Calculated properties

crystal, space group, method, remark, total magnetic moment [μB/formula unit]
BaCoO₆Te, No. 149, r²SCANh, the magnetic order is undecided, 0.00
Cl₆KMoV, No. 1, r²SCAN+U+rVV10, -, 6.00
urea phase I (CH₄ON₂), -, r²SCAN+rVV10, -, 0.00
As₃BaRh₅, No. 63, r2SCAN meta-GGA, -, 0.00
SrMn3O4, P4/mmm, r2SCAN meta-GGA, doubtful; other calculations of this phase find no net moment, 11.54
MgO₁₆Ti₃V₅, No. 1, r2SCAN meta-GGA, -, 7.0
CoCu₃In₄, No. 156, GGA-PBE, another spin order may be lower, 1.23
Ga7Ti8VF48, P-1, r²SCAN+U, the magnetic order is undecided, 10.00
AgBiO₂, No. 11, optB86b-vdW, -, 0.00
K7Mg6CdH8F13, P-4m2, r2SCAN meta-GGA, -, 0.00
Ti3Re3Si2B, Pm, r2SCAN meta-GGA, -, 0.00
Ga2TiI8, C2/m, r²SCAN+U+rVV10, -, 0.00